Simulation summary

r2SCAN meta-GGA gives LaNiO3 (R-3c) a magnetic moment of 0.00 μB/formula unit.

r2SCAN meta-GGA predicts that Ta4Hf2C5 (C2) has a total magnetic moment of 0.00 μB/formula unit.

r²SCAN+rVV10 predicts that Be2BaCl6 (C2) has a net magnetisation per formula unit of 0.00 μ_B.

r2SCAN meta-GGA gives MgTiB2O6 (R-3) a net moment per formula unit of 0.00 μB.